{"compound": "Pb6CdS7", "space_group": "I4/mmm", "method": "PET-OMAD-S (machine-learned potential)", "unit cell volume [Å³]": 700.6, "number of atoms in the cell": 28}
{"compound": "Sr2RuIO6", "space_group": "R-3", "method": "DFT (r2SCAN)", "cell volume (hexagonal axes) [Å³]": 1467, "number of formula units Z": 9, "volume per atom [Å³]": 16.30}
{"compound": "ReCo", "space_group": "Pmma", "method": "DFT (PBE)", "unit cell volume [Å³]": 50.16, "number of atoms in the cell": 4}
{"compound": "K2N3I", "space_group": "P4/mbm", "method": "SevenNet-l3i5 (machine-learned potential)", "conventional cell volume (Z = 2) [Å³]": 300.0}
{"compound": "BaSrPdAu", "space_group": "F-43m", "method": "DFT (r2SCAN)", "unit cell volume [Å³]": 456.8, "number of atoms in the cell": 16, "volume per atom [Å³]": 28.55}
{"compound": "Ti22Ta2O49", "space_group": "Pmm2", "method": "r²SCANh", "volume of the unit cell [Å³]": 823.4, "number of atoms in the cell": 73}
{"compound": "La5Ga12", "space_group": "R-3m", "method": "r²SCAN+rVV10", "cell volume V (hexagonal axes, Z = 3) [Å³]": 1184}
{"compound": "InGa2", "space_group": "I4/mmm", "method": "hybrid DFT (HSE06)", "unit cell volume (Z = 2) [Å³]": 127.5}